First-principles data

| formula | space group | method | remark | result |
|---|---|---|---|---|
| orthorhombic PaRuGe | Pnma, orthorhombic | DFT-r2SCAN | - | volume of the conventional unit cell 230.3 Å³; number of formula units Z 4 |
| cubic AsS3 | I213, cubic | r2SCAN+rVV10 | - | volume of the conventional unit cell (32 atoms) 804.2 Å³ |
| tetragonal MgZnAl | I4mm, tetragonal | DFT-r2SCAN | - | volume of the conventional unit cell 102.5 Å³; number of atoms in the cell 6; volume per atom 17.09 Å³ |
| orthorhombic AgTlCrO3 | Pnma, orthorhombic | PBE+U | - | volume of the conventional unit cell 342.2 Å³; number of atoms in the cell 24 |
| hexagonal lead monotelluride | P63/mmc, hexagonal | PET-OMat-S (machine-learned potential) | - | volume of the conventional unit cell (Z = 2) 144.1 Å³ |
| orthorhombic HgBe3S2Se2 | Pmm2, orthorhombic | DFT-HSE06 | - | volume of the conventional unit cell (8 atoms) 145.3 Å³ |
| CrMo3Ru2 | R-3m | DFT-PBEsol | - | volume of the conventional unit cell (hexagonal axes) 258.8 Å³; number of formula units Z 3 |
| chalcopyrite LiGaTe2 | I-42d | r2SCAN+D3 | - | volume of the conventional unit cell (16 atoms) 469.3 Å³ |
| orthorhombic Cs2HgSn3S8 | P212121, orthorhombic | revPBE+D3 | - | volume of the conventional unit cell 1667 Å³; number of formula units Z 4 |
| monoclinic CaFeO2 | P21/m, monoclinic | r2SCAN+U | - | volume of the conventional unit cell (8 atoms) 95.92 Å³; volume per atom 11.99 Å³ |
| tetragonal In4P2AsSb | P-4m2, tetragonal | GFN1-xTB (tight binding) | - | volume of the conventional unit cell 229.2 Å³; number of formula units Z 1 |
| Ba2CdBi2 | Ibam | DFT-PBE | - | volume of the conventional unit cell (20 atoms) 814.8 Å³ |
| tetragonal TiTa2Fe3 | P4/mmm, tetragonal | DFT-r2SCAN | doubtful | volume of the conventional unit cell (Z = 1) 83.98 Å³ |
| trigonal SrScAu2Ga2 | P-3m1, trigonal | DFT-PBEsol | - | volume of the conventional unit cell 126.4 Å³; number of atoms in the cell 6 |
| Na2HgSnS4 | Pmn21 | DFT-r2SCAN | - | volume of the conventional unit cell (Z = 2) 434.9 Å³ |
| tetragonal ZrIn3 | I4/mmm, tetragonal | DFT-r2SCAN | - | volume of the conventional unit cell 179.0 Å³; number of formula units Z 2; volume per atom 22.37 Å³ |
| tetragonal BaPbHf2O6 | P4/mmm, tetragonal | DFT-PBEsol | - | volume of the conventional unit cell 140.6 Å³; number of formula units Z 1; volume per atom 14.06 Å³ |
| tetragonal CdZnO2 | P-4m2, tetragonal | DFT-r2SCAN | - | volume of the conventional unit cell 55.44 Å³; number of formula units Z 1 |
| Au4In2Sn3BiSb2 | I-42m | PET-MAD-S 1.6 (machine-learned potential) | - | volume of the conventional unit cell (24 atoms) 618.7 Å³ |
| tetragonal TiOH2 | P4/mmm, tetragonal | DFT-PBE | - | volume of the conventional unit cell 50.40 Å³; number of formula units Z 1; volume per atom 12.60 Å³ |
| trigonal Sn2Ge5Si | P3m1, trigonal | PET-OMat-S (machine-learned potential) | - | volume of the conventional unit cell 212.3 Å³; number of atoms in the cell 8 |
| monoclinic KBaBiWO6 | P21/m, monoclinic | DFT-r2SCAN | - | volume of the conventional unit cell (20 atoms) 316.2 Å³ |
| 10H-carborundum | P3m1, trigonal | DFT-r2SCAN | - | volume of the conventional unit cell 206.6 Å³; number of formula units Z 10 |
| tetragonal HoFe4P2 | P42/mnm, tetragonal | DFT-PBE | - | volume of the conventional unit cell 176.7 Å³; number of formula units Z 2 |